BaFe₂Nb₂(PO₄)₆ (R3) was studied in r2SCAN+U, where its elastic stiffness C11 equals 103 GPa, its elastic stiffness C12 equals 7.0 GPa, its elastic stiffness C13 equals 47.6 GPa, its elastic stiffness C33 equals 160 GPa, its elastic stiffness C44 equals 64.1 GPa and its elastic stiffness C14 equals -11.2 GPa.

Within LAK, a neutral vacant Al site (Va_Al) (13-fold site) in Co₃CuAl₄ (P4/mmm) (calculated in a cell of 32 atoms) is found to have a density of states within about 0.4 eV of the Fermi energy of 0.333 states/eV per atom.

ScMgIr₄ (F4̄3m) was studied in r²SCAN, where its Ir–Ir nearest-neighbor distance equals 2.59 Å, its Mg–Ir nearest-neighbor distance equals 3.04 Å and its Sc–Ir nearest-neighbor distance equals 3.04 Å.

Hf2NiCu3In2 (P3m1) was studied in r²SCAN, where its reflectance at 450 nm equals 47 %, its reflectance at 550 nm equals 51 %, its reflectance at 633 nm equals 48 % and its reflectance at 650 nm equals 47 %.

Within r2SCAN with HSE06 band edges, Te on As's site in BeAs2 (C2/c) (site 8f at 0.24 0.31 0.25) is found to have a donor level (+1/0) above Ev of 0.98 eV and a donor level (+1/0) below Ec of 0.03 eV.

Within r2SCAN with HSE06 band edges, interstitial Se in La2O2Se (P-3m1) is found to have a number of singly occupied orbitals in the +2 charge state of 0.00, a number of singly occupied orbitals in the 0 charge state of 0.00, a number of singly occupied orbitals in the -1 charge state of 1 and a number of singly occupied orbitals in the -2 charge state of 0.00.

FePd₄In (C2/m) was studied in r²SCAN, where its Fe 3d projected DOS at the Fermi level (states/eV per Fe atom) equals 1.10, its Pd 4d projected DOS at the Fermi level (states/eV per Pd atom) equals 0.28, its In 5s projected DOS at the Fermi level (states/eV per In atom) equals 0.085 and its In 5p projected DOS at the Fermi level (states/eV per In atom) equals 0.34.

Within r2SCAN+rVV10, the caesium hexachlorogermanate (111) surface (Fm3̄m) (terminated by Cs over 3 Cl, from the bulk band edges) is found to have an E_vac − E_VBM of 6.80 eV.

a hexagonal Co (0001)/cubic AlP (111)A stack was studied in r2SCAN+rVV10 (remark: this method failed a lab check: work of separation), where its work of separation equals 2.37 J/m2.

Within HSE06 with spin–orbit coupling, GaAl₂Te₃ (C2/m) is found to have a Seebeck coefficient along the most conductive principal axis at 900 K without doping of -28 uV/K, an intrinsic Seebeck coefficient along the second most conductive axis at 900 K of -686 uV/K and an intrinsic S at T = 900 K along the principal axis with the smallest σ of -100 uV/K.

Within r2SCAN+rVV10, vanadium oxyphosphate (P4/n) is found to have an exfoliation energy of 32.5 meV/Å^2 and an exfoliation energy without dispersion correction of 14.0 meV/Å^2.

Within GGA-PBEsol, HfZr2TiN4 (Pmm2) is found to have an E_f of -1.88 eV/atom.

CsGd₂F₇ (Cmmm) was studied in r²SCAN, where its principal EFG component Vzz at the Cs site equals -8.77 ×10²¹ V/m², its η of the EFG at Cs equals 0.75, its abs(CQ) for Cs equals 0.728 MHz, its highest Cs NQR frequency equals 0.147 MHz, its principal EFG component Vzz at the Gd site equals 6.77 ×10²¹ V/m² and its η of the EFG at Gd equals 0.41.

Within r2SCAN+rVV10, BaSrSb (P4/nmm) is found to have an electronic DOS at the Fermi energy of 0.10 per eV per atom.

Electrons in rock-salt SrO (Fm-3m) was studied in r2SCAN with spin–orbit coupling, where its thermoelectric power (TEP) at 900 K with doping of 1e+18 per cubic centimetre equals -660 uV/K, its thermoelectric power (TEP) at 900 K with doping of 1e+19 per cubic centimetre equals -462 uV/K, its thermoelectric power (TEP) at 900 K with doping of 1e+20 per cubic centimetre equals -267 uV/K and its thermoelectric power (TEP) at 900 K with doping of 1e+21 per cubic centimetre equals -102 uV/K.

Within r²SCAN, MgHf₂CoIr₂Al₂ (P4̄m2) is found to have a Bader partial charge averaged over Mg sites of 1.55 e, a Bader partial charge averaged over Hf sites of 1.51 e, a Bader partial charge averaged over Co sites of -0.52 e, a Bader partial charge averaged over Ir sites of -3.50 e and a Bader partial charge averaged over Al sites of 1.47 e.

K₂SnBr₄ (C2/m) was studied in HSE, where its E_f equals -1.45 eV/atom.

Within r²SCAN, RuRhAlSi (F-43m) is found to have an atomic volume of 12.7 Å^3/atom.

Within r2SCAN+rVV10, Tl2CN2 (P-1) is found to have a mean on-site force constant Φii of Tl of 55 N/m, a mean on-site force constant Φii of C of 800 N/m and a mean on-site force constant Φii of N of 437 N/m.

Ba₂Pd (P4₂/mnm) was studied in r2SCAN, from the optical spectrum, where its free-carrier plasma energy equals 1.81 eV.

In the lab, Zr0.8Y0.2O1.9 (alloy, Fm-3m) shows a refractive index of 1.93 (film, visible range, approximate, packing density about 0.90, transmittance and reflectance fit). Y₂Zr₈O₁₉ (P4̄m2) was studied in HSE, where its ion-clamped dielectric constant equals 4.59, its optical index n equals 2.14, its optical birefringence equals 0.068, its below-gap reflectance equals 0.132 and its optical polarizability equals 44.4 Å³ per formula unit.

LaY₂In₂ (P4/mbm) was studied in r²SCAN, where its bulk modulus B0 equals 52 GPa.

InAsS3 (Cmc21) was studied in r2SCAN+rVV10 and r2SCAN, where its average longitudinal optical (LO) phonon energy equals 29 meV.

Bi₂Cd₃OF₁₀ (R3̄m) was studied in r2SCAN+rVV10, where its bulk modulus B0 equals 96 GPa.